Computed values

Within r2SCAN+rVV10, Ba4CuAlSb4 [No. 23] is found to have a theoretical least direct gap of 0.69 eV.
P-type carriers in KPO3NH3 [No. 14] was studied in HSE06 + spin-orbit coupling (remark: The holes are so heavy that they may hop rather than move in bands, which the calculation assumes), where its Seebeck coefficient at 300 K (doping 1e+18 per cm³) equals 797 μV/K, its Seebeck coefficient at 300 K (doping 1e+19 per cm³) equals 599 μV/K, its Seebeck coefficient at 300 K (doping 1e+20 per cm³) equals 401 μV/K and its Seebeck coefficient at 300 K (doping 1e+21 per cm³) equals 208 μV/K.
Within r²SCAN, RuO2 on c-BN(001) is found to have an interface energy of -1.36 J/m².
Within r²SCAN, Si_C-Ti_Si in 4H-SiC is found to have a metastable transition level above valence band (+3/+2) of -0.19 eV and a metastable transition level above valence band (+2/+1) of -0.23 eV.
Within r²SCAN, SrCuAsF [P4/nmm] is found to have a formation energy of -1.95 eV per atom.
Within r²SCAN, a Heusler YPd2Sb(110) slab (top layer YPd2Sb, then YPd2Sb) is found to have a work function of 3.46 eV.
BaNdAuSe2S [No. 63] was studied in r2SCAN+rVV10, where its electron effective mass equals 0.74 electron masses.
Within r²SCAN, RbNaOsO4 [No. 82] is found to have a mean Bader charge (Rb) of 0.88 e, a mean Bader charge (Na) of 0.90 e, a mean Bader charge (Os) of 2.22 e and a mean Bader charge (O) of -1.00 e.
Within HSE06+D3(BJ), ZnHg3P8 [No. 12] is found to have a theoretical band gap of 0.00 eV.
Li2CaCeBr8 [No. 2] was studied in r2SCAN+rVV10 shifted to the HSE06 gap, where its refractive index at long wavelengths equals 1.90, its electronic permittivity equals 3.61, its refractive index at 589 nm equals 2.04, its birefringence at long wavelengths equals 0.097, its birefringence at 589 nm equals 0.151 and its onset of direct absorption at 1 per μm equals 2.41 eV.
Conduction-band electrons in Cu2InAlS4 [No. 82] was studied in r2SCAN + spin-orbit coupling, where its Seebeck coefficient at 900 K (doping 1e+18 per cm³) equals -441 μV/K, its Seebeck coefficient at 900 K (doping 1e+19 per cm³) equals -250 μV/K and its Seebeck coefficient at 900 K (doping 1e+20 per cm³) equals -100 μV/K.
Within r2SCAN+rVV10, CuRuBr6 [No. 12] is found to have an energy above hull of 3 meV/atom, a cohesive energy of 2.83 eV/atom and a density of 5.02 g/cm³.
Li5Cu [No. 123] (keeping the Ag5Cu lattice) was studied in r²SCAN, where its mean distance to the nearest neighbour equals 2.710 Å and its mean distance from the Li site to its 12 nearest neighbours equals 2.892 Å.
Tl3Np2ZrS6 [C2/m] was studied in r2SCAN+rVV10, where its magnetic moment equals 0.75 μB per atom.
Within r2SCAN+rVV10 shifted to the HSE06 gap, C12H12ClNO2S3 [No. 2] is found to have a refractive index at long wavelengths of 1.95, an electronic permittivity of 3.81, a refractive index at 589 nm of 2.14, a birefringence at long wavelengths of 0.719, a birefringence at 589 nm of 1.078 and an onset of direct absorption at 1 per μm of 2.71 eV.
Lu3Ni5O12 [No. 230] was studied in r2SCAN+U, where its electrons per atom (filled shells, Lu 5d) equals 1.1, its band centre from the valence band top (filled shells, Lu 5d) equals -3.68 eV, its electrons per atom (filled shells, Lu 4f) equals 14, its band centre from the valence band top (filled shells, Lu 4f) equals -2.50 eV, its electrons per atom (filled shells, Ni 3d) equals 8.0 and its band centre from the valence band top (filled shells, Ni 3d) equals -4.09 eV.
C20H32CdN4O6S2 [No. 2] was studied in r2SCAN+rVV10, where its electrons per atom (filled shells, N 2p) equals 3.8, its band centre from the valence band top (filled shells, N 2p) equals -4.60 eV, its electrons per atom (filled shells, H 1s) equals 0.7, its band centre from the valence band top (filled shells, H 1s) equals -5.52 eV, its electrons per atom (filled shells, Cd 4d) equals 10 and its band centre from the valence band top (filled shells, Cd 4d) equals -6.37 eV.
Within GGA-PBEsol, Sc2Mn2NiRh3 [Fmmm] is found to have a bulk modulus of 164 GPa.
Within r2SCAN+U shifted to the HSE06 gap, RaLuFe4O7 [P1] is found to have a refractive index at long wavelengths of 2.09, an electronic permittivity of 4.35, a refractive index at 589 nm of 2.28, a birefringence at long wavelengths of 0.052, a birefringence at 589 nm of 0.266 and an onset of direct absorption at 1 per μm of 2.18 eV.
Co3S8 [No. 148] was studied in r²SCAN, where its nearest neighbours (S–S) equals 2.07 Å and its nearest neighbours (Co–S) equals 2.28 Å.
Within r²SCAN, Ca7Mg [No. 139] is found to have a plasma frequency of 3.64 eV, a rms Fermi velocity of 4.30 ×10⁵ m/s, a resistivity times mean free path of 17.3 ×10⁻¹⁶ Ω m², a lowest plasma frequency of 3.39 eV, a highest plasma frequency of 3.75 eV and a resistivity times mean free path along best axis of 16.3 ×10⁻¹⁶ Ω m².
Within r2SCAN+rVV10, CsCl-type CsI is found to have a shear modulus of 9 GPa and a Young's modulus of 23 GPa. In experiments on it, the shear modulus is 7.4 GPa (298 K, Hill average of single-crystal elastic constants, ultrasonic) and the Young's modulus is 18 GPa.
FeRh5Zn2B2 [No. 127] was studied in r²SCAN, where its formation energy equals -0.37 eV per atom.
Within r2SCAN+U, Al4VO7 [No. 63] (at a temperature of 600 K) is found to have a lattice thermal conductivity (a) of 7.0 W/(m K), a lattice thermal conductivity (b) of 7.2 W/(m K) and a lattice thermal conductivity (c) of 9.9 W/(m K).